Ti₃InO₆ [R3]
functional: PBE
unit cell volume (hexagonal axes): 340.2 Å³
number of formula units Z: 3

Ni₂ZrTe₃ [P2₁/m]
functional: r²SCAN+rVV10
cell volume: 287.4 Å³
number of atoms in the cell: 12

YCCl [C2/m]
functional: r²SCAN+rVV10
unit cell volume (Z = 8): 473.3 Å³

LaYRu4Si4 [P4/nmm]
functional: r²SCAN
cell volume V: 344.4 Å³
number of atoms in the cell: 20
volume per atom: 17.22 Å³